According to r2SCAN + SOC, NaBa2ReO6 (No. 225) has a magnitude of the valence-band spin splitting of 0.00 meV, a linear-in-k valence-band spin-splitting parameter of 0.00 eV Å, a CB spin splitting of 0.00 meV and a conduction-band spin-splitting coefficient α of 0.00 eV Å.

According to r2SCAN + SOC, CaGe3Se4 (No. 6) has a magnitude of the valence-band spin splitting of 5 meV, a linear-in-k valence-band spin-splitting parameter of 0.32 eV Å, a CB spin splitting of 32 meV and a conduction-band spin-splitting coefficient α of 0.44 eV Å.

At the r2SCAN + SOC level, C6H16Cl4N2O4Pd (No. 2) shows a magnitude of the valence-band spin splitting of 0.00 meV, a linear-in-k valence-band spin-splitting parameter of 0.00 eV Å, a CB spin splitting of 0.00 meV and a conduction-band spin-splitting coefficient α of 0.00 eV Å.

According to r2SCAN + SOC, Ba4PtO6 (R-3c) has a magnitude of the valence-band spin splitting of 0.00 meV, a linear-in-k valence-band spin-splitting parameter of 0.00 eV Å, a CB spin splitting of 0.00 meV and a conduction-band spin-splitting coefficient α of 0.00 eV Å.

According to r2SCAN + SOC, RbK2AlAs2 (No. 72) has a magnitude of the valence-band spin splitting of 0.00 meV, a linear-in-k valence-band spin-splitting parameter of 0.00 eV Å, a CB spin splitting of 0.00 meV and a conduction-band spin-splitting coefficient α of 0.00 eV Å.

According to r2SCAN + SOC, KMgAsO4·6H2O (No. 31) has a magnitude of the valence-band spin splitting of 2 meV and a CB spin splitting of 0.00 meV.

At the r2SCAN + SOC level, LiMgPS4 (I-4) shows a magnitude of the valence-band spin splitting of 0.00 meV and a CB spin splitting of 0.00 meV.

According to r2SCAN + SOC, Cs2CdSnBr6 (No. 225) has a magnitude of the valence-band spin splitting of 0.00 meV, a linear-in-k valence-band spin-splitting parameter of 0.00 eV Å, a CB spin splitting of 0.00 meV and a conduction-band spin-splitting coefficient α of 0.00 eV Å.

According to r2SCAN + SOC, RbPaOS2 (P21/m) has a magnitude of the valence-band spin splitting of 0.00 meV, a linear-in-k valence-band spin-splitting parameter of 0.00 eV Å, a CB spin splitting of 0.00 meV and a conduction-band spin-splitting coefficient α of 0.00 eV Å.

According to r2SCAN + SOC, CaCeAs2 (No. 166) has a magnitude of the valence-band spin splitting of 0.00 meV, a linear-in-k valence-band spin-splitting parameter of 0.00 eV Å, a CB spin splitting of 0.00 meV and a conduction-band spin-splitting coefficient α of 0.00 eV Å.

According to r2SCAN + SOC, C12H12Br2CdN2 (No. 15) has a magnitude of the valence-band spin splitting of 0.00 meV, a linear-in-k valence-band spin-splitting parameter of 0.00 eV Å, a CB spin splitting of 0.00 meV and a conduction-band spin-splitting coefficient α of 0.00 eV Å.

At the r2SCAN + SOC level, MgV2Te2O10 (No. 2) shows a magnitude of the valence-band spin splitting of 0.00 meV, a linear-in-k valence-band spin-splitting parameter of 0.00 eV Å, a CB spin splitting of 0.00 meV and a conduction-band spin-splitting coefficient α of 0.00 eV Å.

According to r2SCAN + SOC, RbTaS3 (No. 11) has a magnitude of the valence-band spin splitting of 0.00 meV, a linear-in-k valence-band spin-splitting parameter of 0.00 eV Å, a CB spin splitting of 0.00 meV and a conduction-band spin-splitting coefficient α of 0.00 eV Å.

At the r2SCAN + SOC level, C16H10CdCl2N10S2 (No. 2) shows a magnitude of the valence-band spin splitting of 0.00 meV, a linear-in-k valence-band spin-splitting parameter of 0.00 eV Å, a CB spin splitting of 0.00 meV and a conduction-band spin-splitting coefficient α of 0.00 eV Å.

According to r2SCAN + SOC, RaScF5 (No. 63) has a magnitude of the valence-band spin splitting of 0.00 meV, a linear-in-k valence-band spin-splitting parameter of 0.00 eV Å, a CB spin splitting of 0.00 meV and a conduction-band spin-splitting coefficient α of 0.00 eV Å.

According to r2SCAN + SOC, CsK2In3Cl6 (No. 12) has a magnitude of the valence-band spin splitting of 0.00 meV, a linear-in-k valence-band spin-splitting parameter of 0.00 eV Å, a CB spin splitting of 0.00 meV and a conduction-band spin-splitting coefficient α of 0.00 eV Å.

At the r2SCAN + SOC level, UO(P2O7) (No. 12) shows a magnitude of the valence-band spin splitting of 0.00 meV, a linear-in-k valence-band spin-splitting parameter of 0.00 eV Å, a CB spin splitting of 0.00 meV and a conduction-band spin-splitting coefficient α of 0.00 eV Å.

At the r2SCAN + SOC level, Zn7V3O12(SO4)(OH)3 (No. 186) shows a magnitude of the valence-band spin splitting of 0.00 meV and a CB spin splitting of 0.00 meV.

At the r2SCAN + SOC level, TaSbO4 (No. 36) shows a magnitude of the valence-band spin splitting of 14 meV and a CB spin splitting of 0.00 meV.

According to r2SCAN + SOC, Cs3TlSe3 (No. 12) has a magnitude of the valence-band spin splitting of 0.00 meV, a linear-in-k valence-band spin-splitting parameter of 0.00 eV Å, a CB spin splitting of 0.00 meV and a conduction-band spin-splitting coefficient α of 0.00 eV Å.

According to r2SCAN + SOC, C12H4F4I2N2 (No. 2) has a magnitude of the valence-band spin splitting of 0.00 meV, a linear-in-k valence-band spin-splitting parameter of 0.00 eV Å, a CB spin splitting of 0.00 meV and a conduction-band spin-splitting coefficient α of 0.00 eV Å.

According to r2SCAN + SOC, SrPd4P6 (No. 15) has a magnitude of the valence-band spin splitting of 0.00 meV, a linear-in-k valence-band spin-splitting parameter of 0.00 eV Å, a CB spin splitting of 0.00 meV and a conduction-band spin-splitting coefficient α of 0.00 eV Å.